First-principles data

monoclinic CsRh5Se8 in C2/m by hybrid DFT (HSE06) → theoretical Eg^dir 1.29 eV, theoretical fundamental gap including spin–orbit effects 0.79 eV
monoclinic Co(OH)2 (cobaltous hydroxide) in C2/m by r2SCAN+U+rVV10 → exfoliation energy normalised by in-plane area 40.6 meV/Å^2, energy per atom required to isolate a layer from the bulk 71 meV/atom, ionisation energy of the monolayer 3.25 eV, χ (monolayer) 1.04 eV, net magnetisation M of the isolated layer 3 μB per formula unit